Ga3 Ge2 In3 Zn1 (#189) by r2SCAN → ε2 at 0.5 eV excluding the intraband (Drude) term 163, ε2 at 0.75 eV excluding the intraband (Drude) term 96, ε2 at 1 eV excluding the intraband (Drude) term 99, ε2 at 1.25 eV excluding the intraband (Drude) term 74, ε2 at 1.5 eV excluding the intraband (Drude) term 59, ε2 at 2 eV excluding the intraband (Drude) term 37
Ni2 Sc4 Sn5 (#10) by r2SCAN → ε2 at 0.5 eV excluding the intraband (Drude) term 70, ε2 at 0.75 eV excluding the intraband (Drude) term 46, ε2 at 1 eV excluding the intraband (Drude) term 36, ε2 at 1.25 eV excluding the intraband (Drude) term 34, ε2 at 1.5 eV excluding the intraband (Drude) term 31, ε2 at 2 eV excluding the intraband (Drude) term 24
Sc4PdAl12 (Im-3m) by r2SCAN → ε2 at 0.5 eV excluding the intraband (Drude) term 84, ε2 at 0.75 eV excluding the intraband (Drude) term 60, ε2 at 1 eV excluding the intraband (Drude) term 42, ε2 at 1.25 eV excluding the intraband (Drude) term 32, ε2 at 1.5 eV excluding the intraband (Drude) term 30, ε2 at 2 eV excluding the intraband (Drude) term 29
Co2 Ir2 Ru1 (#164) by r2SCAN → ε2 at 3 eV excluding the intraband (Drude) term 19, ε2 at 5 eV excluding the intraband (Drude) term 6.6